Calculated properties

1. Na2ZrO3 (Cmmm): LDA CBM effective mass 0.69 m_0
2. Sc6CrS8 (I4/mmm): r²SCAN electronic density of states at the Fermi level N(EF) 0.33 per eV per atom